Q: What does PBE+U give for TaFeNaO4 (space group P4322, no. 95)?
A: The volume of the unit cell (28 atoms) is 356.2 Å³.

Q: What does GGA-PBEsol give for PdTiSi2 (space group P21/m, no. 11)?
A: The volume of the unit cell (Z = 2) is 117.4 Å³ and the volume per atom is 14.68 Å³.

Q: What does MACE-MPA-0 (machine-learned potential) give for La2Pd4ZnHg3 (space group C222)?
A: The volume of the unit cell is 443.4 Å³ and the number of formula units Z is 2.

Q: What does r²SCAN give for Ge2ON2 (space group P-62m)?
A: The volume of the unit cell (Z = 6) is 512.7 Å³.

Q: What does RPBE give for Pt2Gd (space group Fd-3m, no. 227)?
A: The volume of the unit cell is 471.4 Å³ and the number of formula units Z is 8.

Task: estimate the r²SCAN result for yttrium monoaluminate (space group R-3c, no. 167).
Answer: volume of the unit cell (hexagonal axes, 30 atoms) 302.8 Å³

Q: What does GGA-PBEsol give for Mn2FeSn (space group P4/mmm)?
A: The volume of the unit cell (4 atoms) is 53.03 Å³ and the volume per atom is 13.26 Å³.

Q: What does r²SCAN give for RbC9 (space group Cmme, no. 67)?
A: The volume of the unit cell (160 atoms) is 2069 Å³ and the volume per atom is 12.93 Å³.

Q: What does r²SCAN give for Pd5Au4Sn (space group Cmmm)?
A: The volume of the unit cell is 328.0 Å³ and the number of atoms in the cell is 20.

Task: estimate the LDA result for InVZr2 (space group P4/mmm, no. 123).
Answer: volume of the unit cell 75.54 Å³ and number of formula units Z 1

Task: estimate the PET-OMAD-S (machine-learned potential) result for delafossite CoCuO2.
Answer: volume of the unit cell (hexagonal axes, 12 atoms) 115.6 Å³

Task: estimate the GGA-PBEsol result for Al5GaP6 (space group C222, no. 21).
Answer: volume of the unit cell 489.9 Å³ and number of formula units Z 2